{"compound": "Tm2MgSe4", "space_group": "Fd-3m", "method": "r2SCAN+rVV10", "formation energy per atom [eV per atom]": -1.98}
{"compound": "film of a-SiO₂ on diamond(001)", "method": "r2SCAN with HSE06 band edges", "remark": "a learned potential made the glass; this method missed its lab check", "valence band offset (barrier for holes) [eV]": 1.41, "IPE barrier Φe [eV]": 5.15}
{"compound": "YScFe₄B₄", "space_group": "P4/mmm", "method": "r²SCAN", "net magnetic moment μ [μB per atom]": 0.00}
{"compound": "Ti5Ru", "space_group": "P4/mmm", "method": "GGA-PBEsol", "calculated band gap [eV]": 0.00}